We ran r2SCAN+rVV10 on Sc4Rh [I4/m, #87] and found that its bulk modulus is 71 GPa.
When Li2YBiTe4 [P2/m, #10] is calculated with PET-MAD-S 1.6 (machine-learned potential), the lowest optical phonon at the zone centre (negative if imaginary) is 29.29 cm⁻¹.
We ran r2SCAN+rVV10 on amorphous Al67Si27Zr6 oxide (remark: a learned potential made the glass) and found that its Cahill-Pohl minimum thermal conductivity at 300 K is 1.3 W/(m K), its Cahill-Pohl minimum thermal conductivity at high temperature is 1.7 W/(m K), its longitudinal speed of sound is 7.13 km/s and its transverse speed of sound is 4.06 km/s.
We ran r2SCAN on Ag3Zn2Al2 [P-1, #2] and found that its nearest neighbours (Ag–Al) is 2.67 Å and its nearest neighbours (Zn–Zn) is 2.69 Å.
When SrPbU2O8 [R-3m, #166] is calculated with r2SCAN shifted to the HSE06 gap+SOC, the refractive index at long wavelengths is 2.39, the electronic permittivity is 5.73, the refractive index at 589 nm is 2.54, the birefringence at long wavelengths is 0.001, the birefringence at 589 nm is 0.061 and the Abbe number is 12.
When LaMn2Al2C [P4/mmm, #123] is calculated with r2SCAN, the interband ε2 (3 eV) is 13 and the interband ε2 (5 eV) is 8.3.
When ThGe2 (thorium digermanide) [Cmcm, #63] (NM calculation) is calculated with r2SCAN, the energy of formation is -0.65 eV/atom.
When the (010) surface of NiAu2CuSn2 [Immm] (8.3 Å film) is calculated with PBEsol, the work function is 4.60 eV.
When Cd2Al2S2Se3 [P-3m1] is calculated with PBEsol+D3(BJ), the lowest optical phonon at the zone centre (negative if imaginary) is 38.05 cm⁻¹.
When CaRhO6I [P312, #149] (at the lattice parameters of BaRhO6I) is calculated with HSE06, the theoretical band gap is 2.80 eV.
We ran r2SCAN on ZrSiC2 [Cm, #8] (remark: doubtful: the gap is so narrow that the bands may be crossed or inverted) and found that its theoretical band gap is 0.05 eV.
When AuIn7 [Fm-3m] is calculated with r2SCAN, the plasma frequency is 8.60 eV, the rms Fermi velocity is 13.3 ×10⁵ m/s and the resistivity times mean free path is 9.16 ×10⁻¹⁶ Ω m².
We ran r2SCAN+rVV10 on an I-42d CuAlSe2(110)/I-42d ZnGeAs2(110) junction (remark: not checked against measurements) and found that its valence offset (film less substrate) is -0.35 eV and its conduction offset (film less substrate) is 0.57 eV.
When the Sr_Hf–Sr_Hf pair in HfZrO4 (HZO) [Pc, #7] (ordered alloy structure) is calculated with r2SCAN (remark: the host may rearrange around Sr_Hf–Sr_Hf(0)), the metastable transition level above valence band (0/-1) is 0.69 eV.
We ran r2SCAN+rVV10 on Mn2TiSe6 [C2/m, #12] and found that its field gradient Vzz (Mn) is -0.96 ×10²¹ V/m², its field gradient's asymmetry (Mn) is 0.88, its quadrupole coupling size (Mn) is 7.62 MHz, its highest NQR line (Mn) is 2.06 MHz, its field gradient Vzz (Ti) is -1.85 ×10²¹ V/m² and its field gradient's asymmetry (Ti) is 0.02.
We ran r2SCAN on Ni8SbP2 [C2/m, #12] and found that its reflectance (450 nm) is 44 %, its reflectance (550 nm) is 50 %, its reflectance (633 nm) is 53 % and its reflectance (650 nm) is 53 %.
We ran r2SCAN+SOC on conduction electrons in Na2PtH4 [I4/mmm, #139] and found that its Seebeck coefficient at 300 K (doping 1e+18 per cm³) is -424 μV/K, its Seebeck coefficient at 300 K (doping 1e+19 per cm³) is -231 μV/K and its Seebeck coefficient at 300 K (doping 1e+20 per cm³) is -78 μV/K.
When BaNiSi2 [Pmmn, #59] is calculated with r2SCAN, the elastic constant (C11) is 163 GPa, the elastic constant (C12) is 64.9 GPa, the elastic constant (C13) is 19.7 GPa, the elastic constant (C22) is 129 GPa, the elastic constant (C23) is 33.0 GPa and the elastic constant (C33) is 120 GPa.
When LiMnNpS4 [C2/c] is calculated with r2SCAN, the net moment is 1.00 μB/atom.
When SrZrTeO6 [P312] is calculated with r2SCAN (remark: signs depend on the cell's orientation), the second-harmonic coefficient (d22) is 1.45 pm/V.
When La2Ni3CuSb4 [P-4m2, #115] is calculated with r2SCAN, the unscreened plasma energy of free electrons is 3.30 eV, the least unscreened plasma energy over polarisations is 2.88 eV, the lowest plasmon is 14.68 eV, the sunlight absorbed by an opaque piece is 47 %, the daylight through a 10 nm film is 27 % and the width of hyperbolic range is 0.00 eV.
When the Li_Zn defect in Zn2GeSiN4 [P21, #4] (Wyckoff position 2a (0.08, 0, 0.37)) is calculated with r2SCAN with HSE06 band edges (remark: further charges may be stable), the zero phonon line (electron capture at charge 0) is 3.42 eV, the relaxation energy (electron capture at charge 0) is 0.73 eV, the mean phonon energy (electron capture at charge 0) is 67 meV, the lower bound on the Huang Rhys factor (electron capture at charge 0) is 11.0, the classical barrier to nonradiative capture (electron capture at charge 0) is 2.46 eV and the emission peak if radiative (electron capture at charge 0) is 2.68 eV.
We ran r2SCAN with HSE06 band edges on the S_O defect in Li5ReO6 [C2/m, #12] (lattice site 4i, frac. coords [0.27, 0, 0.73]) (remark: further charges may be stable) and found that its emission width at 300 K (hole capture at charge 0) is 0.64 eV.
When Zr5RhCu4 [P4/mmm, #123] is calculated with r2SCAN, the field gradient Vzz (Rh) is -3.60 ×10²¹ V/m² and the field gradient's asymmetry (Rh) is 0.00.
We ran r2SCAN on Sc2AuGe [P21/m] and found that its bulk modulus is 101 GPa.
We ran r2SCAN+rVV10 with HSE06 band edges on the V_Te defect in HgZnTe2 [P-4m2, #115] (under the most favorable growth conditions for the defect) (remark: further charges may be stable) and found that its formation energy with Fermi level in mid gap is 1.43 eV.
We ran r2SCAN on Co15RuAl15B [Pc, #7] and found that its density is 6.47 g/cm³, its cohesive energy is 4.77 eV/atom and its states at Fermi level is 0.158 per eV per atom.
When the neutral V_Pt defect (site 1 of 4) in MgPt9Al2 [P4/mmm, #123] (cell size N_atoms = 48) is calculated with r2SCAN, the mean outward shift of the defect site's first shell of neighbours is -0.039 Å and the largest shift of a host atom is 0.109 Å.
We ran CHGNet 0.3.0+D3(BJ) (machine-learned potential) on TlVF8 [Amm2, #38] and found that its volume is 13.9 Å³/atom.
We ran r2SCAN on ZrPd3Ge2 [Pmc21, #26] and found that its electrons per atom (filled shells, Zr 4d) is 3.0, its band centre from the Fermi level (filled shells, Zr 4d) is -2.66 eV, its electrons per atom (filled shells, Pd 4d) is 9.2, its band centre from the Fermi level (filled shells, Pd 4d) is -3.61 eV, its electrons per atom (filled shells, Ge 4s) is 1.4 and its band centre from the Fermi level (filled shells, Ge 4s) is -9.40 eV.
When MnPt2Se6 [C2/m, #12] (spin-polarized, FM) is calculated with HSE06, the net moment is 0.33 μB/atom.
When AlTaO4 (aluminium tantalate) [P21/c, #14] is calculated with r2SCAN, the vibrational free energy (50 K) is 77 meV/atom, the vibrational free energy (100 K) is 76 meV/atom, the vibrational free energy (200 K) is 69 meV/atom, the vibrational free energy (298 K) is 56 meV/atom, the vibrational free energy (600 K) is -18 meV/atom and the vibrational free energy (1000 K) is -170 meV/atom.